Experiment gives MoB (phase not stated) a formation enthalpy of -21 kcal/mol (298 K). According to r2SCAN meta-GGA, β-molybdenum monoboride (Cmcm) has a formation enthalpy of -0.52 eV atom⁻¹. According to r2SCAN meta-GGA, La2Ru2Sn (C2/c) has a Ru quadrupolar coupling magnitude of 10.9 MHz, a maximum ruthenium nuclear quadrupole resonance (NQR) frequency of 2.93 MHz, an electric field gradient V_zz at Sn of -9.44 ×10²¹ V/m² and a η_Q(Sn) of 0.11. According to r2SCAN meta-GGA, LaIrO4 (P2_1/c) has an average volume of lanthanum atoms by Bader partitioning of 18.1 Å^3, an average volume of iridium atoms by Bader partitioning of 11.6 Å^3 and an average volume of oxygen atoms by Bader partitioning of 12.5 Å^3. At the r2SCAN+rVV10 level, C18H10Br2N2O4 (P21/c) shows a conduction-band density-of-states effective mass of 8.2 mₑ, an effective density of states in the conduction band at 300 K of 5.9e+20 cm^-3, an energy difference between the first and second conduction bands of 0.00 eV, an effective hole mass of 4.4 mₑ, a m_h* (DOS) of 7.8 mₑ and a 300 K effective density of valence-band states N_V of 5.5e+20 cm^-3. At the r2SCAN meta-GGA level, RbSr2IO6 (R-3) shows a Sr quadrupolar coupling magnitude of 43.1 MHz, a maximum strontium nuclear quadrupole resonance (NQR) frequency of 7.19 MHz, an electric field gradient V_zz at I of -0.47 ×10²¹ V/m², a η_Q(I) of 0.00, an I quadrupolar coupling magnitude of 7.90 MHz and a maximum iodine nuclear quadrupole resonance (NQR) frequency of 2.37 MHz. According to r2SCAN+rVV10, HfI2Cl2 (P2/c) has a minimum hafnium–chlorine bond distance d_min of 2.47 Å and a minimum hafnium–iodine bond distance d_min of 2.69 Å. At the r2SCAN+rVV10 level, CsAgS (Cmcm) shows a conduction-band density-of-states effective mass of 0.70 mₑ, an effective density of states in the conduction band at 300 K of 1.5e+19 cm^-3, an energy difference between the first and second conduction bands of 0.08 eV, an effective hole mass of 1.2 mₑ, a m_h* (DOS) of 1.4 mₑ and a 300 K effective density of valence-band states N_V of 4.1e+19 cm^-3. According to r2SCAN+rVV10, an Al(111) (Fm-3m)/Sr4As2O(101) (I4/mmm) junction (remark: this method failed a lab check: work of separation) has a separation work of 1.00 J/m2. According to r2SCAN meta-GGA, Sr2Pt4In3Sb (P-4m2) has a minimum platinum–indium bond distance d_min of 2.66 Å, a minimum platinum–antimony bond distance d_min of 2.69 Å and a minimum strontium–platinum bond distance d_min of 3.42 Å. According to r2SCAN and r2SCAN+rVV10, In2Se2S (I4_1md) has a highest infrared-active longitudinal optical mode frequency of 359 cm-1. According to r2SCAN meta-GGA, Zr2Co12As7 (P-6) has a magnetic moment per atom of 0.53 μ_B/atom. According to r2SCAN+U, CaVMoO6 (Cc) has an elastic constant C11 of 218 GPa, an elastic constant C12 of 94.5 GPa, an elastic constant C13 of 63.9 GPa, an elastic constant C22 of 234 GPa, an elastic constant C23 of 61.4 GPa and an elastic constant C33 of 116 GPa. As measured, CsBaBr3 (phase not stated) has a density of 3.8 g/cm³ (single crystal, Eu-doped). At the r2SCAN+rVV10 level, CsBaBr3 (R3c) shows a density of 3.73 g cm⁻³, an energy above the convex hull of competing phases of 85 meV/atom and an E_coh of 3.77 eV atom⁻¹. At the r2SCAN meta-GGA level, Ho6Ni2Sn (Immm) shows a real part of the dielectric constant at a wavelength of 633 nm of -2.2 and an ε_2 at 633 nm of 18. At the r2SCAN meta-GGA level, NdY3S6 (P2_1/m) (remark: 4f levels left out) shows a dE_g/dP of -36.4 meV/GPa, a computed change in band gap per unit volumetric strain of 2.75 eV, a computed direct-gap volume deformation potential a_V of 2.75 eV and an incompressibility K of 75.6 GPa. According to r2SCAN meta-GGA, EuTaO4 (C2/c) has a ΔE_hull of 0.0 meV/atom, an E_coh of 6.84 eV atom⁻¹, a density of 8.64 g cm⁻³ and an E_form (SOC) of -3.262 eV atom⁻¹. At the r2SCAN meta-GGA level, In2O(TeO3)2 (C2/c) shows an electron effective mass along a direction 3° from [001] of 1.1 mₑ, an effective electron mass at 3° to the a* axis of 1.3 mₑ and an electron mass parallel to the b-axis of 1.7 mₑ. At the r2SCAN meta-GGA level, a Ga_{Zn} center in Sr2MnZnO2S2 (Cm) (on 1 of 4 sublattice sites) (remark: doubtful) shows a computed largest energy gap near the Fermi level of 1.135 eV. At the r2SCAN meta-GGA level, Y3Hf3Rh9Si2 (P-62m) shows a density of states at the Fermi level of 0.25 per eV per atom. At the r2SCAN meta-GGA level, Zr4RuBi2 (I4/mcm) shows a Ru quadrupolar coupling magnitude of 27.9 MHz, a maximum ruthenium nuclear quadrupole resonance (NQR) frequency of 8.36 MHz, an electric field gradient V_zz at Bi of 25.1 ×10²¹ V/m², a η_Q(Bi) of 0.31, a Bi quadrupolar coupling magnitude of 256 MHz and a maximum bismuth nuclear quadrupole resonance (NQR) frequency of 42.3 MHz. At the r2SCAN meta-GGA level, Y3GaAl3 (Imm2) shows an Y 4d partial density of states at the Fermi level per eV per Y atom of 0.75, a Ga 4s partial density of states at the Fermi level per eV per Ga atom of 0.013, a Ga 4p partial density of states at the Fermi level per eV per Ga atom of 0.26 and an Al 3p partial density of states at the Fermi level per eV per Al atom of 0.24. According to HSE06 hybrid DFT, BaBiCuS3 (Cmcm) (fixed BaYCuS3 cell) has a computed smallest direct gap of 2.578 eV. According to r2SCAN+rVV10, As45S20Se35 glass (remark: a learned potential made the glass; this method failed its lab check; its conductivities tend to be low) has an Allen-Feldman thermal conductivity at 600 K of 0.154 W m⁻¹ K⁻¹. According to r2SCAN+rVV10, ordered K0.5Na0.5Br (R-3m) has a mean atoms-in-molecules (AIM) charge on K of 0.83 e, a mean atoms-in-molecules (AIM) charge on Na of 0.88 e and a mean atoms-in-molecules (AIM) charge on Br of -0.85 e.